First-principles data

With r2SCAN, we obtain for the (001) facet of Cu-Al compound Cu₄Al₃ (space group #63) a specific surface energy of 1.16 J/m^2.
Calculations on Y2AuGe (space group Amm2) with r2SCAN yield an interband contribution to ε_2 at 0.5 eV of 27, an interband contribution to ε_2 at 0.75 eV of 22, an interband contribution to ε_2 at 1 eV of 19, an interband contribution to ε_2 at 1.25 eV of 16, an interband contribution to ε_2 at 1.5 eV of 20 and an interband contribution to ε_2 at 2 eV of 20.
With r2SCAN+rVV10, we obtain for LiScGeS₄ (space group #63) a theoretical density of 2.93 g/cm^3, a signed distance to the hull of all other phases (positive above) of 91 meV atom⁻¹ and a cohesive energy per atom of 4.41 eV per atom.
With r2SCAN+rVV10, we obtain for CsSbCl₄F₂ (space group #84) a m* of holes parallel to the (001) plane of 3.3 m₀.
With r2SCAN, we obtain for the Mg-Zr-Zn compound MgZr₂Zn (space group #99) an average volume of magnesium atoms by Bader partitioning of 9.2 Å3, an average volume of zirconium atoms by Bader partitioning of 23.6 Å3 and an average volume of zinc atoms by Bader partitioning of 25.7 Å3.
With r2SCAN, we obtain for Sc2(TeO3)3 (space group P63/m) (at 600 K) a 50% thermal conductivity accumulation frequency of 31 1/cm and a 90% thermal conductivity accumulation frequency of 153 1/cm.
With r2SCAN+rVV10, we obtain for Rb2PdI4 (space group P4/mmm) a d_NN(Pd–I) of 2.64 Å and a d_NN(Rb–I) of 3.71 Å.
With r2SCAN, we obtain for Bi₃InTa₄O₁₆ (bismuth indium tantalum oxide) (space group #1) an elastic modulus c24 of 0.5 GPa, an elastic modulus c25 of -11.1 GPa, an elastic modulus c26 of -2.5 GPa, an elastic modulus c34 of 0.6 GPa, an elastic modulus c35 of -9.0 GPa and an elastic modulus c36 of -3.6 GPa.
Calculations on Rb₃Li₂HgF₈ (rubidium lithium mercury fluoride) (space group #164) with r2SCAN yield a main component V_zz of the EFG tensor at Li of -0.19 ×10²¹ V/m², an EFG asymmetry parameter η at the Li site of 0.00, a magnitude of e²qQ/h at the Li site of 0.184 MHz and a highest pure quadrupole resonance frequency of lithium of 0.092 MHz.
Calculations on the Ca-Mg-Bi compound CaMg₅Bi₄ (space group #164) with HSE06 with spin–orbit coupling yield an intrinsic thermopower at 300 K with a scattering rate proportional to the density of states of 33 μV K⁻¹.
With r2SCAN+rVV10, we obtain for C₃₂H₃₄Cl₄O₆W₂ (space group #2) an average partial charge on tungsten by Bader partitioning of 1.73 e, an average partial charge on oxygen by Bader partitioning of -1.20 e and an average partial charge on chlorine by Bader partitioning of -0.25 e.
With r2SCAN, we obtain for Sr₂Cu(BO₃)₂ (space group #12) a bulk modulus of 80 GPa.
With HSE06, we obtain for the (011) facet of TaVO₅ (tantalum vanadium oxide) (space group #62) (O termination above a half layer of O and V, from the bulk band edges) a surface electron affinity χ of 6.60 eV.
Calculations on the Ba-Sc-Ag-Bi compound Ba₂ScAg₃Bi₄ (space group #115) with r2SCAN+rVV10 yield a site-projected magnetic moment of Sc of 0.25 μB.
With r2SCAN, we obtain for the (110) surface of L12 ScPd3 (space group Pm-3m) (ending in 2 Pd over ScPd and, on the other side, ending in ScPd over 2 Pd) an average surface formation energy of 1.81 J/m^2 and a half the trace of the mean surface stress tensor (tensile positive) of 0.9 N/m.
With vdW-DF-cx, we obtain for RhPdO₂ (rhodium palladium oxide) (space group #166) an average DOS within approximately ±0.2 eV of the Fermi level of 0.182 states/eV per atom and a mean carrier speed at the Fermi energy of 4.841 10⁵ m/s.